Computed values

Fr₃LaF₆ (C2/m) by DFT-r2SCAN => unit cell volume 537.2 Å³, number of formula units Z 2
Al₃P₃N₈ (P-6) by DFT (LDA) => unit cell volume 148.5 Å³, number of atoms in the cell 14
Li₂CaZrF₈ (I-4m2) by DFT-HSE06 => unit-cell volume 304.6 Å³, number of formula units Z 2
Gd₂AuScO₆ (P-1) by DFT-r2SCAN => unit-cell volume (10 atoms) 132.4 Å³
ZnMoN₂ (P-6m2) by SevenNet-0 (machine-learned potential) => volume of the conventional unit cell (16 atoms) 170.7 Å³
Sn₇Se₄Te₃ (R3m) by DFT-PBEsol => cell volume (hexagonal axes) 1187 Å³, number of atoms in the cell 42
Au₃NbSeTe₃ (R3m) by DFT-r2SCAN => unit cell volume (hexagonal axes, Z = 3) 725.7 Å³
Ba2ZnSn (Imm2) by DFT-HSE06 => volume of the conventional unit cell (8 atoms) 275.6 Å³
zincblende Si₀.₅Ge₀.₅ (F-43m) by GFN1-xTB (tight binding) => cell volume V 185.1 Å³, number of atoms in the cell 8
Zr₄NbC₅ (I4/m) by DFT-r2SCAN => volume of the conventional unit cell (Z = 2) 253.0 Å³
ScCuGa (Pnma) by DFT-r2SCAN => unit cell volume 196.9 Å³, number of atoms in the cell 12
LaAlF₆ (R-3m) by DFT-HSE06 => unit cell volume (hexagonal axes, 24 atoms) 278.4 Å³, volume per atom 11.60 Å³
ordered In₀.₄Ga₀.₆P₀.₈Sb₀.₂ (R3m) by DFT-r2SCAN => unit-cell volume (hexagonal axes) 723.8 Å³, number of atoms in the cell 30
ordered TaW₀.₅Mo₀.₅ (P4/mmm) by EAM (force field) => unit cell volume 66.97 Å³, number of atoms in the cell 4
Ca₂SeTe (R-3m) by DFT-r2SCAN => cell volume V (hexagonal axes) 350.2 Å³, number of formula units Z 3
SiCo₃Ge₂ (P6/mmm) by DFT-PBEsol => unit-cell volume (6 atoms) 78.62 Å³
B8Se6S9 (P63/m) by HSE06+D3 => conventional cell volume 1234 Å³, number of atoms in the cell 46, volume per atom 26.82 Å³
LiTaTeO₆ (Imma) by DFT-PBEsol => volume of the unit cell (36 atoms) 536.7 Å³
YRe₄Si₂ (P4₂/mnm) by DFT-PBEsol => unit cell volume 220.7 Å³, number of atoms in the cell 14
Mo₄RhB₄ (Pmmm) by DFT-r2SCAN => cell volume 102.0 Å³, number of atoms in the cell 9, volume per atom 11.33 Å³
NaLaHf2O6 (I-42m) by DFT-r2SCAN => cell volume V (Z = 2) 263.4 Å³
BaS2 (P63/mmc) by HSE06+D3 => cell volume 195.8 Å³, number of atoms in the cell 6, volume per atom 32.64 Å³
Ag₂HgSiSe₄ (I-42m) by HSE06+D3 => conventional cell volume 395.8 Å³, number of atoms in the cell 16, volume per atom 24.74 Å³
InAlPSb (Pmm2) by PET-OMat-S (machine-learned potential) => unit cell volume 112.0 Å³, number of formula units Z 1, volume per atom 27.99 Å³
Fr4ZnAs2 (R-3m) by PET-MAD-S 1.6+D3(BJ) (machine-learned potential) => cell volume (hexagonal axes) 943.9 Å³, number of atoms in the cell 21
SrReF₆ (R-3m) by DFT-r2SCAN => conventional cell volume (hexagonal axes, 24 atoms) 324.6 Å³
Hf₄ZrSc₃Al₁₂ (P1) by DFT-r2SCAN => cell volume V 368.5 Å³, number of formula units Z 1
Rb₃AlO₃ (C2/m) by DFT-r2SCAN => unit cell volume 544.3 Å³, number of formula units Z 4
BaCdOPo (P6₃mc) by DFT-HSE06 => volume of the conventional unit cell 237.4 Å³, number of atoms in the cell 8, volume per atom 29.67 Å³
ZnSiN₂ (P-6m2) by DFT-r2SCAN => unit cell volume (4 atoms) 46.33 Å³
FeTiO₃ (Cmcm) by r2SCAN+U => cell volume 296.0 Å³, number of formula units Z 4
Fe₂PtNi₉ (Cmmm) by DFT-PBEsol => volume of the conventional unit cell (24 atoms) 263.2 Å³